MnInF5 [Immm] by r²SCAN+U shifted to the HSE06 gap -> photon energy hν at the 1 per micron onset of direct absorption 5.14 eV, computed optical absorption onset relative to Eg 1.07 eV, photon energy hν at the 10 per micron onset of direct absorption 7.19 eV, optical absorption coefficient for vertical transitions at a wavelength of 589 nm 0.00 per μm, maximum theoretical PV efficiency for a 0.5-micrometer-thick absorber (direct absorption only) 0.0 %
monoclinic Bi2BaO4 [No. 12], (100) slab by HSE06, as a correction to r²SCAN+rVV10 -> HSE06 E_vac − E_VBM at the most stable surface 5.27 eV, surface HSE06 electron affinity 1.56 eV
Y6Co2In [Immm] by r2SCAN meta-GGA -> computed VBM–CBM gap 0.00 eV
triclinic CrH16C8O2Br2 [No. 2] by r²SCAN+rVV10 -> electron m* at 19° relative to the c axis 7.3 mₑ, me* (18° from a*) 11 mₑ
cubic AlBa2SbO6 [No. 225], negative charge carriers (e⁻) by HSE06 + spin-orbit coupling -> S (300 K, doping 1e+18 cm⁻³) -328 μV K⁻¹, S (300 K, doping 1e+19 cm⁻³) -148 μV K⁻¹, S (300 K, doping 1e+20 cm⁻³) -40 μV K⁻¹
monoclinic WTl2RbF6 [No. 12] by r²SCAN+U shifted to the HSE06 gap -> static refractive index n(0) 1.75, electronic dielectric constant 3.06, 589 nm refractive index 1.80, optical anisotropy Δn in the long-wavelength limit 0.024, Δn at 589 nm 0.043, photon energy hν at the 1 per micron onset of direct absorption 2.88 eV
monoclinic C11H8F7N2O3PS [No. 7] by r²SCAN+rVV10 -> energy above the ground-state hull 275 meV atom⁻¹, atomization energy per atom 4.88 eV per atom, ρ 2.02 g/cm³
Ba2FeIrO6 [P-3m1] by r²SCAN+U -> saturation magnetization 0.068 T, spin polarization at the Fermi level 22 %